When RuY2Ge in P21/m is calculated with DFT (r2SCAN), the plasma frequency is 1.83 eV, the Fermi-surface rms average of vF is 2.51 ×10⁵ m/s, the ρλ is 40.6 ×10⁻¹⁶ Ω m², the minimum plasma frequency is 1.37 eV, the max. plasma freq. is 2.15 eV and the figure of merit ρλ along the optimal transport axis is 32.8 ×10⁻¹⁶ Ω m². We ran r2SCAN+U on MnBi2O4 in Imm2 and found that its computed minimum direct band gap is 1.17 eV and its computed Eg^SOC is 0.00 eV.